Computed values

PBEsol, quasi-harmonic to first order, at constant pressure, with the electrons' part, if any run on Ti2NiB2 (space group Cmmm) finished: heat capacity at constant pressure at 300 K by PBEsol = 95.5 J/(mol K)
PBEsol, quasi-harmonic to first order, at constant pressure, with the electrons' part, if any run on Al4Fe3Mn2 (space group P-3m1) finished: heat capacity at constant pressure at 300 K by PBEsol = 211.5 J/(mol K)
PBEsol, quasi-harmonic to first order, at constant pressure, with the electrons' part, if any run on Zr6Ru7Al16 (space group Fm-3m) finished: heat capacity at constant pressure at 300 K by PBEsol = 673 J/(mol K)